Within DFT (r2SCAN), CaYPd [I4mm] is found to have a plasma frequency of 4.33 eV, a rms Fermi velocity of 5.32 ×10⁵ m/s, a resistivity times mean free path of 15.4 ×10⁻¹⁶ Ω m², a lowest plasma frequency of 4.27 eV, a highest plasma frequency of 4.44 eV and a resistivity times mean free path along best axis of 15.1 ×10⁻¹⁶ Ω m².
Within DFT (r2SCAN), Ta2V2Mo3 [C2/m] is found to have a plasma frequency of 5.76 eV, a rms Fermi velocity of 4.89 ×10⁵ m/s, a resistivity times mean free path of 8.00 ×10⁻¹⁶ Ω m², a lowest plasma frequency of 5.31 eV, a highest plasma frequency of 6.39 eV and a resistivity times mean free path along best axis of 6.63 ×10⁻¹⁶ Ω m².
Within DFT (r2SCAN), WNi2 [Immm] is found to have a plasma frequency of 5.32 eV, a rms Fermi velocity of 4.70 ×10⁵ m/s, a resistivity times mean free path of 9.07 ×10⁻¹⁶ Ω m², a lowest plasma frequency of 3.69 eV, a highest plasma frequency of 6.98 eV and a resistivity times mean free path along best axis of 5.77 ×10⁻¹⁶ Ω m².
Within DFT (r2SCAN), Mg4PdPt [C2/m] is found to have a plasma frequency of 6.62 eV, a rms Fermi velocity of 9.52 ×10⁵ m/s, a resistivity times mean free path of 11.1 ×10⁻¹⁶ Ω m², a lowest plasma frequency of 6.45 eV, a highest plasma frequency of 6.78 eV and a resistivity times mean free path along best axis of 10.5 ×10⁻¹⁶ Ω m².
Within DFT (r2SCAN), Mn4NiAl5 [P4/mmm] is found to have a plasma frequency of 3.50 eV, a rms Fermi velocity of 4.14 ×10⁵ m/s, a resistivity times mean free path of 18.1 ×10⁻¹⁶ Ω m², a lowest plasma frequency of 3.42 eV, a highest plasma frequency of 3.67 eV and a resistivity times mean free path along best axis of 16.8 ×10⁻¹⁶ Ω m².
WMnCo [Imma] was studied in DFT (r2SCAN), where its plasma frequency equals 3.44 eV, its rms Fermi velocity equals 3.14 ×10⁵ m/s, its resistivity times mean free path equals 14.0 ×10⁻¹⁶ Ω m², its lowest plasma frequency equals 3.36 eV, its highest plasma frequency equals 3.49 eV and its resistivity times mean free path along best axis equals 13.7 ×10⁻¹⁶ Ω m².
Within DFT (r2SCAN), Sc3Cu2Al7 [R-3m] is found to have a plasma frequency of 3.61 eV, a rms Fermi velocity of 4.50 ×10⁵ m/s, a resistivity times mean free path of 18.1 ×10⁻¹⁶ Ω m², a lowest plasma frequency of 3.34 eV, a highest plasma frequency of 3.74 eV and a resistivity times mean free path along best axis of 16.9 ×10⁻¹⁶ Ω m².
Within DFT (r2SCAN), Mg2Rh2IrZn5 [P4/mbm] is found to have a plasma frequency of 4.08 eV, a rms Fermi velocity of 4.49 ×10⁵ m/s, a resistivity times mean free path of 15.7 ×10⁻¹⁶ Ω m², a lowest plasma frequency of 2.87 eV, a highest plasma frequency of 5.79 eV and a resistivity times mean free path along best axis of 9.37 ×10⁻¹⁶ Ω m².